Computed values

orthorhombic Rb2TiP2 (Ibam, No. 72); r2SCAN+rVV10; phonon entropy at 50 K 34.0 J/(mol K); phonon entropy at 100 K 80.5 J/(mol K); phonon entropy at 200 K 146.0 J/(mol K); phonon entropy at 298 K 190.5 J/(mol K); phonon entropy at 600 K 274.5 J/(mol K); phonon entropy at 1000 K 337.0 J/(mol K)
monoclinic HgZnSe2 (Cm, No. 8); r2SCAN+rVV10; phonon entropy at 50 K 39.2 J/(mol K); phonon entropy at 100 K 79.6 J/(mol K); phonon entropy at 200 K 137.6 J/(mol K); phonon entropy at 298 K 175.2 J/(mol K); phonon entropy at 600 K 243.6 J/(mol K); phonon entropy at 1000 K 294.0 J/(mol K)
rhombohedral Ba4HfS6 (R-3c, No. 167); r2SCAN+rVV10; phonon entropy at 50 K 53 J/(mol K); phonon entropy at 100 K 147 J/(mol K); phonon entropy at 200 K 296 J/(mol K); phonon entropy at 298 K 396 J/(mol K); phonon entropy at 600 K 582 J/(mol K); phonon entropy at 1000 K 722 J/(mol K)
cubic Ge3P4 (P-43m, No. 215); r2SCAN; phonon entropy at 50 K 15.4 J/(mol K); phonon entropy at 100 K 52.5 J/(mol K); phonon entropy at 200 K 126.7 J/(mol K); phonon entropy at 298 K 184.8 J/(mol K); phonon entropy at 600 K 298.2 J/(mol K); phonon entropy at 1000 K 385.7 J/(mol K)
monoclinic MgHgO2 (C2/c, No. 15); r2SCAN; phonon entropy at 50 K 10.0 J/(mol K); phonon entropy at 100 K 28.0 J/(mol K); phonon entropy at 200 K 63.6 J/(mol K); phonon entropy at 298 K 93.2 J/(mol K); phonon entropy at 600 K 155.2 J/(mol K); phonon entropy at 1000 K 204.4 J/(mol K)
cubic C14H24Cl12MnN8Nb6 (Fm-3m, No. 225); r2SCAN+rVV10; phonon entropy at 50 K 110 J/(mol K); phonon entropy at 100 K 325 J/(mol K); phonon entropy at 200 K 754 J/(mol K); phonon entropy at 298 K 1086 J/(mol K); phonon entropy at 600 K 1807 J/(mol K); phonon entropy at 1000 K 2438 J/(mol K)
orthorhombic Cs2HfS3 (Cmcm, No. 63); r2SCAN+rVV10; phonon entropy at 50 K 52.8 J/(mol K); phonon entropy at 100 K 112.8 J/(mol K); phonon entropy at 200 K 195.0 J/(mol K); phonon entropy at 298 K 249.6 J/(mol K); phonon entropy at 600 K 350.4 J/(mol K); phonon entropy at 1000 K 426.0 J/(mol K)
tetragonal RhAsO4 (I41md, No. 109); r2SCAN; phonon entropy at 50 K 3.0 J/(mol K); phonon entropy at 100 K 17.4 J/(mol K); phonon entropy at 200 K 57.0 J/(mol K); phonon entropy at 298 K 93.6 J/(mol K); phonon entropy at 600 K 178.8 J/(mol K); phonon entropy at 1000 K 250.2 J/(mol K)